Simulation summary

- PdSe2O5 (C2/c): r²SCAN+rVV10 unit cell volume 458.9 Å³, number of atoms in the cell 32
- LaAg2In2 (Fmmm): DFT (r2SCAN) unit cell volume 494.1 Å³, number of atoms in the cell 20
- NiAlGe (F-43m): DFT (r2SCAN) unit cell volume (Z = 4) 174.7 Å³
- AgCu2 (Cmcm): EAM (force field) (remark: doubtful: it relaxed to a cell whose proportions differ from the given one's by over 8%) unit cell volume 168.0 Å³, number of atoms in the cell 12
- ThFeCoAs2 (P4/nmm): DFT (r2SCAN) unit cell volume (Z = 2) 166.1 Å³
- Zr6Al2P (P-62m): rMS-RPBEl unit cell volume (Z = 1) 184.7 Å³, volume per atom 20.52 Å³
- cadmoselite (CdSe): Stillinger-Weber (force field) unit cell volume (4 atoms) 110.7 Å³
- TiSiC2 (Ima2): DFT (PBEsol) unit cell volume 371.2 Å³, number of atoms in the cell 32, volume per atom 11.60 Å³
- rock salt PbTe (Fm-3m): GFN1-xTB (tight binding) unit cell volume 240.8 Å³, number of formula units Z 4
- Ta2RuPdSn2 (I-42d): hybrid DFT (HSE06) unit cell volume (Z = 4) 469.1 Å³
- Ba2EuRuO6 (C2/m): DFT (r2SCAN) unit cell volume (Z = 2) 298.6 Å³
- Mo2ReAl (Fm-3m): DFT (r2SCAN) unit cell volume 240.5 Å³, number of formula units Z 4, volume per atom 15.03 Å³